Computed values

1. Pd14VNb in P4/mmm, #123: DFT (r2SCAN) niobium electric field gradient (Vzz) -1.73 ×10²¹ V/m², EFG asymmetry parameter η at the Nb site 0.00, unsigned quadrupole coupling constant (QCC) of Nb 13.4 MHz, frequency of the uppermost Nb NQR line 2.24 MHz, vanadium electric field gradient (Vzz) 1.60 ×10²¹ V/m², EFG asymmetry parameter η at the V site 0.00
2. CrVP4 in Cm, #8: DFT (r2SCAN) vanadium electric field gradient (Vzz) 2.87 ×10²¹ V/m², EFG asymmetry parameter η at the V site 0.13, unsigned quadrupole coupling constant (QCC) of V 3.61 MHz, frequency of the uppermost V NQR line 0.773 MHz, chromium electric field gradient (Vzz) 5.13 ×10²¹ V/m², EFG asymmetry parameter η at the Cr site 0.20
3. ordered In0.2Ga0.8Sb in R3m, #160: r2SCAN+rVV10 indium electric field gradient (Vzz) 1.59 ×10²¹ V/m², EFG asymmetry parameter η at the In site 0.00, unsigned quadrupole coupling constant (QCC) of In 29.8 MHz, frequency of the uppermost In NQR line 4.96 MHz
4. Au2MgCa in R-3m, #166: DFT (r2SCAN) calcium electric field gradient (Vzz) -1.59 ×10²¹ V/m², EFG asymmetry parameter η at the Ca site 0.00, unsigned quadrupole coupling constant (QCC) of Ca 1.57 MHz, frequency of the uppermost Ca NQR line 0.336 MHz, magnesium electric field gradient (Vzz) 2.21 ×10²¹ V/m², EFG asymmetry parameter η at the Mg site 0.00
5. La5IrIn2 in Pbam: DFT (r2SCAN) indium electric field gradient (Vzz) 4.50 ×10²¹ V/m², EFG asymmetry parameter η at the In site 0.99, unsigned quadrupole coupling constant (QCC) of In 84.1 MHz, frequency of the uppermost In NQR line 12.8 MHz
6. Y4Rh2Ag in R-3m: DFT (r2SCAN) rhodium electric field gradient (Vzz) 0.46 ×10²¹ V/m², EFG asymmetry parameter η at the Rh site 0.00, silver electric field gradient (Vzz) -0.24 ×10²¹ V/m², EFG asymmetry parameter η at the Ag site 0.00
7. ScBa5S6 in C2/m, #12: r2SCAN+rVV10 scandium electric field gradient (Vzz) -0.28 ×10²¹ V/m², EFG asymmetry parameter η at the Sc site 0.93, unsigned quadrupole coupling constant (QCC) of Sc 1.51 MHz, frequency of the uppermost Sc NQR line 0.293 MHz
8. PtS2Cl6 in P-1: r2SCAN+rVV10 sulfur electric field gradient (Vzz) -29.2 ×10²¹ V/m², EFG asymmetry parameter η at the S site 0.37, unsigned quadrupole coupling constant (QCC) of S 49.1 MHz, frequency of the uppermost S NQR line 25.1 MHz